With r2SCAN meta-GGA, we obtain for BaNiP$_2$Ru (I$\bar{4}$m2) (remark: metallic, and in good metals electrons carry most of the heat) a B/G of 1.93, a P-wave velocity V$_P$ of 4.83 km/s, a transverse acoustic velocity of 2.67 km/s, an average sound velocity of 2.98 km/s, a Debye characteristic temperature of 332 K and a κ$_{ph}$,min of 0.79 W m-1 K-1.

Calculations on BaIn$_2$Mg$_5$ (Immm) with r2SCAN meta-GGA (remark: metallic, and in good metals electrons carry most of the heat) yield a B/G of 1.51, a P-wave velocity V$_P$ of 4.31 km/s, a transverse acoustic velocity of 2.55 km/s, an average sound velocity of 2.83 km/s, a Debye characteristic temperature of 278 K and a κ$_{ph}$,min of 0.57 W m-1 K-1.

With r2SCAN meta-GGA, we obtain for SrSnO3 (Cmcm) a B/G of 1.79, a P-wave velocity V$_P$ of 6.25 km/s, a transverse acoustic velocity of 3.53 km/s, an average sound velocity of 3.93 km/s, a Debye characteristic temperature of 494 K and a κ$_{ph}$,min of 1.3 W m-1 K-1.

With r2SCAN meta-GGA, we obtain for AsRh$_6$Sb$_3$Sr (P$\bar{6}$m2) (remark: metallic, and in good metals electrons carry most of the heat) a B/G of 2.53, a P-wave velocity V$_P$ of 5.01 km/s, a transverse acoustic velocity of 2.55 km/s, an average sound velocity of 2.85 km/s, a Debye characteristic temperature of 326 K and a κ$_{ph}$,min of 0.83 W m-1 K-1.

With r2SCAN+U, we obtain for double perovskite Ca$_2$FeO$_6$Os a B/G of 2.12, a P-wave velocity V$_P$ of 6.89 km/s, a transverse acoustic velocity of 3.71 km/s, an average sound velocity of 4.14 km/s, a Debye characteristic temperature of 548 K and a κ$_{ph}$,min of 1.6 W m-1 K-1.

Calculations on Mg2FeCoGe2 (No. 72) with r2SCAN meta-GGA (remark: metallic, and in good metals electrons carry most of the heat) yield a B/G of 1.65, a P-wave velocity V$_P$ of 5.27 km/s, a transverse acoustic velocity of 3.05 km/s, an average sound velocity of 3.39 km/s, a Debye characteristic temperature of 400 K and a κ$_{ph}$,min of 1.0 W m-1 K-1.

Calculations on CaO$_{12}$Pd$_2$Sr$_7$ (R32) with r2SCAN meta-GGA yield a B/G of 1.79, a P-wave velocity V$_P$ of 5.84 km/s, a transverse acoustic velocity of 3.30 km/s, an average sound velocity of 3.67 km/s, a Debye characteristic temperature of 449 K and a κ$_{ph}$,min of 1.2 W m-1 K-1.

With r2SCAN meta-GGA, we obtain for InPt$_4$Sn$_{12}$ (Im$\bar{3}$) (remark: metallic, and in good metals electrons carry most of the heat) a B/G of 4.92, a P-wave velocity V$_P$ of 3.39 km/s, a transverse acoustic velocity of 1.35 km/s, an average sound velocity of 1.53 km/s, a Debye characteristic temperature of 156 K and a κ$_{ph}$,min of 0.39 W m-1 K-1.

With r2SCAN meta-GGA, we obtain for Li$_2$O$_3$Pt (C2/m) a B/G of 2.05, a P-wave velocity V$_P$ of 5.02 km/s, a transverse acoustic velocity of 2.73 km/s, an average sound velocity of 3.05 km/s, a Debye characteristic temperature of 432 K and a κ$_{ph}$,min of 1.3 W m-1 K-1.

Calculations on La$_4$S$_7$ (I$\bar{4}$2m) with r2SCAN meta-GGA (remark: metallic, and in good metals electrons carry most of the heat) yield a B/G of 1.98, a P-wave velocity V$_P$ of 5.23 km/s, a transverse acoustic velocity of 2.87 km/s, an average sound velocity of 3.20 km/s, a Debye characteristic temperature of 328 K and a κ$_{ph}$,min of 0.72 W m-1 K-1.

Calculations on Al$_2$AsMnO$_8$ (Cmmm) with r2SCAN+U yield a B/G of 1.58, a P-wave velocity V$_P$ of 9.42 km/s, a transverse acoustic velocity of 5.52 km/s, an average sound velocity of 6.12 km/s, a Debye characteristic temperature of 874 K and a κ$_{ph}$,min of 2.6 W m-1 K-1.

Calculations on Ni10SnP3 (P-3m1) with r2SCAN meta-GGA (remark: metallic, and in good metals electrons carry most of the heat) yield a B/G of 3.47, a P-wave velocity V$_P$ of 5.85 km/s, a transverse acoustic velocity of 2.67 km/s, an average sound velocity of 3.01 km/s, a Debye characteristic temperature of 398 K and a κ$_{ph}$,min of 1.2 W m-1 K-1.

Calculations on Au$_2$La$_8$Zn (C2/m) with r2SCAN meta-GGA (remark: metallic, and in good metals electrons carry most of the heat) yield a B/G of 2.06, a P-wave velocity V$_P$ of 2.70 km/s, a transverse acoustic velocity of 1.47 km/s, an average sound velocity of 1.64 km/s, a Debye characteristic temperature of 155 K and a κ$_{ph}$,min of 0.32 W m-1 K-1.

With r2SCAN meta-GGA, we obtain for Ga$_2$Ge$_4$La$_2$Ru (I4/mmm) (remark: metallic, and in good metals electrons carry most of the heat) a B/G of 2.10, a P-wave velocity V$_P$ of 4.54 km/s, a transverse acoustic velocity of 2.45 km/s, an average sound velocity of 2.74 km/s, a Debye characteristic temperature of 300 K and a κ$_{ph}$,min of 0.71 W m-1 K-1.

With r2SCAN meta-GGA, we obtain for Ge$_4$IrLa$_2$Rh$_3$ (P$\bar{4}$m2) (remark: metallic, and in good metals electrons carry most of the heat) a B/G of 2.81, a P-wave velocity V$_P$ of 4.74 km/s, a transverse acoustic velocity of 2.33 km/s, an average sound velocity of 2.62 km/s, a Debye characteristic temperature of 294 K and a κ$_{ph}$,min of 0.75 W m-1 K-1.

Calculations on Al$_3$GaP$_4$ (P$\bar{4}$3m) with r2SCAN meta-GGA yield a B/G of 1.70, a P-wave velocity V$_P$ of 7.59 km/s, a transverse acoustic velocity of 4.36 km/s, an average sound velocity of 4.84 km/s, a Debye characteristic temperature of 527 K and a κ$_{ph}$,min of 1.2 W m-1 K-1.

Calculations on AlGeSr$_2$ (Amm2) with r2SCAN meta-GGA (remark: metallic, and in good metals electrons carry most of the heat) yield a B/G of 1.30, a P-wave velocity V$_P$ of 4.52 km/s, a transverse acoustic velocity of 2.79 km/s, an average sound velocity of 3.08 km/s, a Debye characteristic temperature of 292 K and a κ$_{ph}$,min of 0.57 W m-1 K-1.

With r2SCAN meta-GGA, we obtain for Co$_2$IrMo (Cmcm) (remark: metallic, and in good metals electrons carry most of the heat) a B/G of 1.94, a P-wave velocity V$_P$ of 5.79 km/s, a transverse acoustic velocity of 3.20 km/s, an average sound velocity of 3.57 km/s, a Debye characteristic temperature of 456 K and a κ$_{ph}$,min of 1.3 W m-1 K-1.

Calculations on AgCu$_4$Ge$_3$La$_2$ (P$\bar{4}$m2) with r2SCAN meta-GGA (remark: metallic, and in good metals electrons carry most of the heat) yield a B/G of 2.35, a P-wave velocity V$_P$ of 4.49 km/s, a transverse acoustic velocity of 2.34 km/s, an average sound velocity of 2.62 km/s, a Debye characteristic temperature of 295 K and a κ$_{ph}$,min of 0.73 W m-1 K-1.

With r2SCAN meta-GGA, we obtain for B$_2$MnMo$_4$Si (I4/mcm) (remark: metallic, and in good metals electrons carry most of the heat) a B/G of 1.77, a P-wave velocity V$_P$ of 7.45 km/s, a transverse acoustic velocity of 4.23 km/s, an average sound velocity of 4.70 km/s, a Debye characteristic temperature of 609 K and a κ$_{ph}$,min of 1.7 W m-1 K-1.

Calculations on BaNd$_2$O$_5$Pt (P4/mbm) with r2SCAN meta-GGA yield a B/G of 2.37, a P-wave velocity V$_P$ of 5.01 km/s, a transverse acoustic velocity of 2.60 km/s, an average sound velocity of 2.91 km/s, a Debye characteristic temperature of 350 K and a κ$_{ph}$,min of 0.93 W m-1 K-1.

Calculations on T2-Al$_2$C$_2$Mg with r2SCAN meta-GGA yield a B/G of 1.43, a P-wave velocity V$_P$ of 9.66 km/s, a transverse acoustic velocity of 5.81 km/s, an average sound velocity of 6.43 km/s, a Debye characteristic temperature of 851 K and a κ$_{ph}$,min of 2.3 W m-1 K-1.

With r2SCAN meta-GGA, we obtain for LaPtZn2Al (Imm2) (remark: metallic, and in good metals electrons carry most of the heat) a B/G of 3.46, a P-wave velocity V$_P$ of 3.94 km/s, a transverse acoustic velocity of 1.80 km/s, an average sound velocity of 2.03 km/s, a Debye characteristic temperature of 224 K and a κ$_{ph}$,min of 0.58 W m-1 K-1.

With r2SCAN meta-GGA, we obtain for Ba$_2$CuHgO$_4$ (P4/mmm) a B/G of 2.83, a P-wave velocity V$_P$ of 3.94 km/s, a transverse acoustic velocity of 1.93 km/s, an average sound velocity of 2.17 km/s, a Debye characteristic temperature of 245 K and a κ$_{ph}$,min of 0.63 W m-1 K-1.

Calculations on GeTe$_3$V (P$\bar{1}$) with r2SCAN+rVV10 yield a B/G of 1.62, a P-wave velocity V$_P$ of 2.92 km/s, a transverse acoustic velocity of 1.70 km/s, an average sound velocity of 1.88 km/s, a Debye characteristic temperature of 184 K and a κ$_{ph}$,min of 0.38 W m-1 K-1.

With r2SCAN meta-GGA, we obtain for Ba$_2$IrPtSr$_6$ (Fm$\bar{3}$m) (remark: metallic, and in good metals electrons carry most of the heat) a B/G of 1.77, a P-wave velocity V$_P$ of 3.00 km/s, a transverse acoustic velocity of 1.70 km/s, an average sound velocity of 1.89 km/s, a Debye characteristic temperature of 159 K and a κ$_{ph}$,min of 0.28 W m-1 K-1.

Calculations on TiRhPt4 (C2/m) with r2SCAN meta-GGA (remark: metallic, and in good metals electrons carry most of the heat) yield a B/G of 2.52, a P-wave velocity V$_P$ of 4.80 km/s, a transverse acoustic velocity of 2.45 km/s, an average sound velocity of 2.74 km/s, a Debye characteristic temperature of 332 K and a κ$_{ph}$,min of 0.89 W m-1 K-1.

With r2SCAN meta-GGA, we obtain for AlGa$_3$Zn$_4$ (C2/m) (remark: metallic, and in good metals electrons carry most of the heat) a B/G of 2.49, a P-wave velocity V$_P$ of 4.15 km/s, a transverse acoustic velocity of 2.12 km/s, an average sound velocity of 2.38 km/s, a Debye characteristic temperature of 275 K and a κ$_{ph}$,min of 0.71 W m-1 K-1.

Calculations on B$_2$BaO$_6$Zr (R$\bar{3}$) with r2SCAN meta-GGA yield a B/G of 2.38, a P-wave velocity V$_P$ of 5.90 km/s, a transverse acoustic velocity of 3.06 km/s, an average sound velocity of 3.43 km/s, a Debye characteristic temperature of 432 K and a κ$_{ph}$,min of 1.2 W m-1 K-1.

With r2SCAN meta-GGA, we obtain for PPt$_8$Y$_2$ (Amm2) (remark: metallic, and in good metals electrons carry most of the heat) a B/G of 2.87, a P-wave velocity V$_P$ of 4.18 km/s, a transverse acoustic velocity of 2.04 km/s, an average sound velocity of 2.29 km/s, a Debye characteristic temperature of 261 K and a κ$_{ph}$,min of 0.67 W m-1 K-1.

With r2SCAN+U, we obtain for Mn11Ta4O21 (P-3c1) a B/G of 3.01, a P-wave velocity V$_P$ of 5.85 km/s, a transverse acoustic velocity of 2.81 km/s, an average sound velocity of 3.16 km/s, a Debye characteristic temperature of 413 K and a κ$_{ph}$,min of 1.2 W m-1 K-1.

With r2SCAN meta-GGA, we obtain for TlScS2 (P63/mmc) a B/G of 1.78, a P-wave velocity V$_P$ of 4.17 km/s, a transverse acoustic velocity of 2.36 km/s, an average sound velocity of 2.62 km/s, a Debye characteristic temperature of 274 K and a κ$_{ph}$,min of 0.61 W m-1 K-1.